Calculated properties

* InAl3N4 (space group Cm), Er on In's site, in equilibrium with the phases into which the crystal would decompose: r²SCAN with HSE06 band edges formation energy (charge +1, Fermi level at VBM) 1.13 eV, formation energy (charge 0, Fermi level at VBM) 1.24 eV
* SrSF (space group Cmce), oxygen dopant on a fluorine site, in the growth that favours it most: r²SCAN with HSE06 band edges (remark: further charges may be stable) formation energy (charge -1, Fermi level at VBM) 1.34 eV
* SnAl4O7 (space group Pmn21), oxygen self-interstitial, in the growth that favours it most: r²SCAN with HSE06 band edges formation energy (charge +2, Fermi level at VBM) 3.25 eV, formation energy (charge +1, Fermi level at VBM) 3.24 eV, formation energy (charge 0, Fermi level at VBM) 3.11 eV, formation energy (charge -1, Fermi level at VBM) 5.80 eV, formation energy (charge -2, Fermi level at VBM) 7.64 eV
* monoclinic SiAs, silicon vacancy, site 4i at 0.37 0 0.59, in the growth that favours it most: r²SCAN+rVV10 with HSE06 band edges (remark: further charges may be stable) formation energy (charge +2, Fermi level at VBM) 2.82 eV, formation energy (charge +1, Fermi level at VBM) 2.60 eV, formation energy (charge 0, Fermi level at VBM) 2.26 eV, formation energy (charge -1, Fermi level at VBM) 2.87 eV, formation energy (charge -2, Fermi level at VBM) 3.66 eV, formation energy (charge -3, Fermi level at VBM) 5.72 eV